Simulation summary

[GGA-PBE] LiMg2In (Fm-3m): unit cell volume (16 atoms) = 338.2 Å³
[LDA] Ga2CS (R3m) (remark: doubtful): conventional cell volume (hexagonal axes, 12 atoms) = 189.5 Å³
[HSE] TlMgBiI6 (P312): unit cell volume = 402.2 Å³, number of atoms in the cell = 9
[r²SCAN] In3GaSb4 (Pmm2): cell volume V = 268.4 Å³, number of atoms in the cell = 8
[rMS-RPBEl] La2FeAlC (P4/mmm) (remark: doubtful): cell volume V = 108.2 Å³, number of atoms in the cell = 5, volume per atom = 21.65 Å³
[r²SCAN] Sr2In3Sn2 (C2/m): unit cell volume = 420.4 Å³, number of formula units Z = 2, volume per atom = 30.03 Å³
[PET-OMAD-S (machine-learned potential)] wurtzite indium monoarsenide: conventional cell volume (Z = 2) = 113.1 Å³
[r²SCAN] La2PdPt (R-3m): volume of the conventional unit cell (hexagonal axes, 12 atoms) = 326.6 Å³
[r²SCAN] BaTiAs2O8 (C2/m): unit cell volume (Z = 2) = 355.9 Å³, volume per atom = 14.83 Å³
[GGA-PBEsol] Zr2TiGeO8 (Imm2): unit cell volume = 271.6 Å³, number of atoms in the cell = 24
[GGA-PBE] Li2MnTa3O8 (R3m): unit cell volume (hexagonal axes) = 492.2 Å³, number of atoms in the cell = 42
[r²SCAN] ZrTi4N5 (Immm): conventional cell volume = 201.8 Å³, number of formula units Z = 2, volume per atom = 10.09 Å³